formula	space group	system	functional	site-averaged isomer shift δ_IS (CaSnO3 or SnO2 reference) [mm/s]
Sn3GaZn4Ba2	P-4m2	119Sn Mössbauer resonance	DFT-r2SCAN	1.93
Y3Au4Sn4	Immm	119Sn Mössbauer spectrum	DFT-r2SCAN	1.67